Calculated properties

| crystal | space group | method | result |
|---|---|---|---|
| C19H17ClO2 | P-1 | r2SCAN+rVV10 | nearest neighbours (C–H) 1.08 Å; nearest neighbours (C–O) 1.21 Å; nearest neighbours (C–C) 1.39 Å; nearest neighbours (C–Cl) 1.79 Å |
| C4H3N3O | Pna21 | r2SCAN+rVV10 | nearest neighbours (H–N) 1.04 Å; nearest neighbours (C–H) 1.08 Å; nearest neighbours (C–N) 1.16 Å; nearest neighbours (C–O) 1.26 Å; nearest neighbours (C–C) 1.39 Å |
| AgCr8Ga3Se16 | P-4m2 | r2SCAN meta-GGA | nearest neighbours (Ga–Se) 2.45 Å; nearest neighbours (Cr–Se) 2.50 Å; nearest neighbours (Ag–Se) 2.58 Å |
| CuInS4Sn thiospinel | Imma | r2SCAN meta-GGA | nearest neighbours (Cu–S) 2.30 Å; nearest neighbours (Sn–S) 2.56 Å; nearest neighbours (In–S) 2.60 Å |
| CuMn2S4 | Fd-3m | r2SCAN meta-GGA | nearest neighbours (Cu–S) 2.26 Å; nearest neighbours (Mn–S) 2.41 Å |
| Cl6Cs2CuPd | I4/mmm | r2SCAN+rVV10 | nearest neighbours (Cu–Cl) 2.26 Å; nearest neighbours (Pd–Cl) 2.39 Å; nearest neighbours (Cs–Cl) 3.51 Å |
| La2Pt6Si | P-3m1 | r2SCAN meta-GGA | nearest neighbours (Pt–Si) 2.46 Å; nearest neighbours (La–Pt) 2.97 Å |
| La2MgAu4Ga3 | P-4m2 | r2SCAN meta-GGA | nearest neighbours (Au–Ga) 2.52 Å; nearest neighbours (Mg–Au) 2.66 Å; nearest neighbours (La–Ga) 3.38 Å |
| BrCl3Cs2Sn | I4mm | r2SCAN+rVV10 | nearest neighbours (Sn–Cl) 2.75 Å; nearest neighbours (Sn–Br) 3.00 Å; nearest neighbours (Cs–Cl) 3.47 Å; nearest neighbours (Cs–Br) 3.48 Å |
| Ti3Zn | Pm-3m | r2SCAN meta-GGA | nearest neighbours (Ti–Ti) 2.84 Å; nearest neighbours (Ti–Zn) 2.84 Å |
| BaBi2Ni | Cmcm | r2SCAN+rVV10 | nearest neighbours (Ni–Bi) 2.59 Å; nearest neighbours (Ba–Bi) 3.62 Å |
| CsCuO2Rb4Se | P4/mmm | r2SCAN+rVV10 | nearest neighbours (Cu–O) 1.78 Å; nearest neighbours (Rb–O) 2.80 Å; nearest neighbours (Cs–O) 2.88 Å; nearest neighbours (Rb–Se) 3.68 Å |